| compound | symmetry | case | theory | remark | result |
|---|---|---|---|---|---|
| Mg3ZnSe4 | P-43m | Zn on Se's site | DD-RSH-CAM | further charges may be stable | (+4/+2) CTL above the VBM 0.98 eV; (+4/+2) CTL below the CBM 3.14 eV; (+2/+1) CTL above the VBM 2.63 eV; (+2/+1) CTL below the CBM 1.49 eV; (+1/0) CTL above the VBM 2.86 eV; donor ionization energy (+1/0) 1.26 eV |
| monoclinic NiTeO4 | #14 | - | r2SCAN+U | - | phonon free energy at 50 K 73 meV/atom; phonon free energy at 100 K 72 meV/atom; phonon free energy at 200 K 65 meV/atom; phonon free energy at 298 K 51 meV/atom; phonon free energy at 600 K -26 meV/atom; phonon free energy at 1000 K -183 meV/atom |